Compound, Symmetry, Theory, Result
Au5 Ca6 Pt1, "Cmmm, no. 65", r2SCAN, plasma frequency 6.14 eV; rms Fermi velocity 7.29 ×10⁵ m/s; resistivity times mean free path 10.3 ×10⁻¹⁶ Ω m²; lowest plasma frequency 6.10 eV; highest plasma frequency 6.17 eV; resistivity times mean free path along best axis 10.3 ×10⁻¹⁶ Ω m²
Yb2Zn17, R-3m, r2SCAN, plasma frequency 3.92 eV; rms Fermi velocity 4.53 ×10⁵ m/s; resistivity times mean free path 15.7 ×10⁻¹⁶ Ω m²; lowest plasma frequency 3.90 eV; highest plasma frequency 3.96 eV; resistivity times mean free path along best axis 15.1 ×10⁻¹⁶ Ω m²
B4 Ba2 Rh5, "Fmmm, no. 69", r2SCAN, plasma frequency 3.00 eV; rms Fermi velocity 3.38 ×10⁵ m/s; resistivity times mean free path 20.6 ×10⁻¹⁶ Ω m²; lowest plasma frequency 2.51 eV; highest plasma frequency 3.38 eV; resistivity times mean free path along best axis 17.2 ×10⁻¹⁶ Ω m²
Ba2Zn5Si, Cmcm, r2SCAN, plasma frequency 2.34 eV; rms Fermi velocity 3.04 ×10⁵ m/s; resistivity times mean free path 31.5 ×10⁻¹⁶ Ω m²; lowest plasma frequency 2.00 eV; highest plasma frequency 2.89 eV; resistivity times mean free path along best axis 21.6 ×10⁻¹⁶ Ω m²
MoRh4Pt3, I4/mmm, r2SCAN, plasma frequency 4.91 eV; rms Fermi velocity 3.90 ×10⁵ m/s; resistivity times mean free path 8.67 ×10⁻¹⁶ Ω m²; lowest plasma frequency 3.94 eV; highest plasma frequency 5.33 eV; resistivity times mean free path along best axis 7.56 ×10⁻¹⁶ Ω m²
Cu1 Ni1, "Pmma, no. 51", r2SCAN, plasma frequency 5.00 eV; rms Fermi velocity 3.62 ×10⁵ m/s; resistivity times mean free path 8.14 ×10⁻¹⁶ Ω m²; lowest plasma frequency 3.80 eV; highest plasma frequency 6.22 eV; resistivity times mean free path along best axis 5.16 ×10⁻¹⁶ Ω m²
Ag1 Mg4, "R-3m, no. 166", r2SCAN, plasma frequency 7.17 eV; rms Fermi velocity 10.5 ×10⁵ m/s; resistivity times mean free path 10.7 ×10⁻¹⁶ Ω m²; lowest plasma frequency 7.04 eV; highest plasma frequency 7.44 eV; resistivity times mean free path along best axis 10.6 ×10⁻¹⁶ Ω m²
Ag1 Au1 N1 Sr4, "Cmcm, no. 63", r2SCAN, plasma frequency 2.63 eV; rms Fermi velocity 4.29 ×10⁵ m/s; resistivity times mean free path 33.1 ×10⁻¹⁶ Ω m²; lowest plasma frequency 2.31 eV; highest plasma frequency 2.83 eV; resistivity times mean free path along best axis 31.0 ×10⁻¹⁶ Ω m²
Ta3 Zn4, "I4/mmm, no. 139", r2SCAN, plasma frequency 5.20 eV; rms Fermi velocity 6.47 ×10⁵ m/s; resistivity times mean free path 12.7 ×10⁻¹⁶ Ω m²; lowest plasma frequency 3.33 eV; highest plasma frequency 5.91 eV; resistivity times mean free path along best axis 9.94 ×10⁻¹⁶ Ω m²
Ni1 O4 V1, "C2/m, no. 12", r2SCAN+U, plasma frequency 1.07 eV; rms Fermi velocity 1.57 ×10⁵ m/s; resistivity times mean free path 96.0 ×10⁻¹⁶ Ω m²; lowest plasma frequency 0.46 eV; highest plasma frequency 1.63 eV; resistivity times mean free path along best axis 53.7 ×10⁻¹⁶ Ω m²
La6SbTe5, C2/m, r2SCAN+rVV10, plasma frequency 4.27 eV; rms Fermi velocity 6.22 ×10⁵ m/s; resistivity times mean free path 17.6 ×10⁻¹⁶ Ω m²; lowest plasma frequency 4.20 eV; highest plasma frequency 4.37 eV; resistivity times mean free path along best axis 17.0 ×10⁻¹⁶ Ω m²
Ag3 Ga2 La4, "P-3m1, no. 164", r2SCAN, plasma frequency 2.54 eV; rms Fermi velocity 2.50 ×10⁵ m/s; resistivity times mean free path 21.1 ×10⁻¹⁶ Ω m²; lowest plasma frequency 2.31 eV; highest plasma frequency 2.65 eV; resistivity times mean free path along best axis 19.1 ×10⁻¹⁶ Ω m²
Cu1 Fe1 Rh2, "Fm-3m, no. 225", r2SCAN, plasma frequency 3.02 eV; rms Fermi velocity 2.50 ×10⁵ m/s; resistivity times mean free path 15.6 ×10⁻¹⁶ Ω m²
Al5 Mn1 Ru6, "Cmmm, no. 65", r2SCAN, plasma frequency 3.91 eV; rms Fermi velocity 3.38 ×10⁵ m/s; resistivity times mean free path 12.4 ×10⁻¹⁶ Ω m²; lowest plasma frequency 3.55 eV; highest plasma frequency 4.42 eV; resistivity times mean free path along best axis 9.79 ×10⁻¹⁶ Ω m²
Fe2NiAl4, I4/mmm, r2SCAN, plasma frequency 1.87 eV; rms Fermi velocity 2.62 ×10⁵ m/s; resistivity times mean free path 45.6 ×10⁻¹⁶ Ω m²; lowest plasma frequency 1.75 eV; highest plasma frequency 2.09 eV; resistivity times mean free path along best axis 35.4 ×10⁻¹⁶ Ω m²
In2 Pt2 Ru1 Sn1 Y3, "Amm2, no. 38", r2SCAN, plasma frequency 2.88 eV; rms Fermi velocity 3.33 ×10⁵ m/s; resistivity times mean free path 22.5 ×10⁻¹⁶ Ω m²; lowest plasma frequency 2.57 eV; highest plasma frequency 3.19 eV; resistivity times mean free path along best axis 16.2 ×10⁻¹⁶ Ω m²
BaNiRhZn, R3m, r2SCAN, plasma frequency 3.84 eV; rms Fermi velocity 4.80 ×10⁵ m/s; resistivity times mean free path 17.5 ×10⁻¹⁶ Ω m²; lowest plasma frequency 2.12 eV; highest plasma frequency 4.46 eV; resistivity times mean free path along best axis 13.1 ×10⁻¹⁶ Ω m²
Ca4 Hf1 N8 Nb3, "R-3m, no. 166", r2SCAN, plasma frequency 4.16 eV; rms Fermi velocity 5.23 ×10⁵ m/s; resistivity times mean free path 15.7 ×10⁻¹⁶ Ω m²; lowest plasma frequency 3.20 eV; highest plasma frequency 4.57 eV; resistivity times mean free path along best axis 13.2 ×10⁻¹⁶ Ω m²
Au1 Ti4 Zn3, "Pmma, no. 51", r2SCAN, plasma frequency 2.88 eV; rms Fermi velocity 3.23 ×10⁵ m/s; resistivity times mean free path 20.5 ×10⁻¹⁶ Ω m²; lowest plasma frequency 2.34 eV; highest plasma frequency 3.31 eV; resistivity times mean free path along best axis 16.5 ×10⁻¹⁶ Ω m²
La2Au3ZnAl4, P-4m2, r2SCAN, plasma frequency 4.70 eV; rms Fermi velocity 6.28 ×10⁵ m/s; resistivity times mean free path 14.7 ×10⁻¹⁶ Ω m²; lowest plasma frequency 3.57 eV; highest plasma frequency 5.17 eV; resistivity times mean free path along best axis 12.3 ×10⁻¹⁶ Ω m²
PdZn2, C2/c, r2SCAN, plasma frequency 6.53 eV; rms Fermi velocity 9.18 ×10⁵ m/s; resistivity times mean free path 11.9 ×10⁻¹⁶ Ω m²; lowest plasma frequency 4.99 eV; highest plasma frequency 7.28 eV; resistivity times mean free path along best axis 10.2 ×10⁻¹⁶ Ω m²
Al1 Cr1 Ir2, "I4/mmm, no. 139", r2SCAN, plasma frequency 3.00 eV; rms Fermi velocity 3.38 ×10⁵ m/s; resistivity times mean free path 20.6 ×10⁻¹⁶ Ω m²; lowest plasma frequency 1.80 eV; highest plasma frequency 4.52 eV; resistivity times mean free path along best axis 9.81 ×10⁻¹⁶ Ω m²
SrMg2IrGa, P4/mmm, r2SCAN, plasma frequency 3.21 eV; rms Fermi velocity 5.72 ×10⁵ m/s; resistivity times mean free path 31.5 ×10⁻¹⁶ Ω m²; lowest plasma frequency 3.10 eV; highest plasma frequency 3.43 eV; resistivity times mean free path along best axis 22.7 ×10⁻¹⁶ Ω m²
BaZnSi, P63/mmc, r2SCAN, plasma frequency 2.05 eV; rms Fermi velocity 4.60 ×10⁵ m/s; resistivity times mean free path 55.5 ×10⁻¹⁶ Ω m²; lowest plasma frequency 1.24 eV; highest plasma frequency 2.36 eV; resistivity times mean free path along best axis 43.1 ×10⁻¹⁶ Ω m²